With r2SCAN, we obtain for B6 Be12 Si1 (Cm, monoclinic) a difference in %R between polarizations (λ = 633 nm) of 13 points and an a* − b* of 35.